Simulation summary

[PBEsol] cubic InYCu4 (F-43m): volume = 15 A^3/atom
[rVV10] triclinic C12H4F4Cl2Se2 (P-1), -1.5% [010] uniaxial strain: volume = 13 A^3/atom
[PBEsol] orthorhombic Sc3Al2As3Se3 (Pmm2): volume = 27 A^3/atom
[r2SCAN] orthorhombic Mn2Zn6Al (Fmmm): volume = 14 A^3/atom